Calculated properties

Crystal & Space group & System & Functional & Remark & Electron band mass [m0] \\
\hline
B2NP & P3m1 & - & GFN1-xTB (tight binding) & - & 0.74 \\
w-boron nitride & - & +1.6% biaxial strain in the (11-20) plane, other dimensions held & mBJ & - & 0.44 \\
LiMgAs & F-43m & - & r²SCAN+rVV10 & - & 0.30 \\
TlYS2 & R-3m & - & DFT-PBEsol & - & 1.04 \\
fluorite-type SrCl2 & Fm-3m & - & rSCAN & - & 0.39 \\
Rb2NaRhF6 & Fm-3m & on the lattice of K2NaRhF6 & DFT-PBEsol & - & 1.83 \\
BiIBrCl & Pnma & - & r²SCAN+D3 & - & 0.63 \\
γ-germanium nitride & - & - & GLLB-SC & - & 0.21 \\
Sn2Ge2SSe3 & Pm & - & PW91 & doubtful & 0.29 \\
Hf2ZrTiS8 & P2/m & sheet, 1 layer & vdW-DF-C09 & - & 0.53 \\
NaN3 & R-3m & started as R-3m & DFT-PBEsol & - & 1.47 \\
CdMnSe2 & Cm & +1.5% uniaxial strain along [001] & DFT-PBEsol & - & 0.15 \\
wurtzite aluminum nitride & P63mc & +2% biaxial strain in the (0001) plane & DFT (LDA) & - & 0.29 \\
rocksalt sodium iodide & - & - & DFT-PBEsol & - & 0.26 \\
ordered Sc0.5Ga0.5N & R-3m & at 4 GPa & DFT (LDA) & - & 0.49 \\
ScGaO3 & P63/mmc & - & DFT-PBE & - & 0.36 \\